At the r2SCAN+rVV10 level, As1 Ca1 I1 Sr1 (R3m) shows a formation energy of -1.67 eV per atom.
According to SOGGA, Pd6Cu6InSn2 (C2/m) (remark: doubtful: it includes the strain energy of another functional's geometry) has a formation energy of -0.28 eV per atom.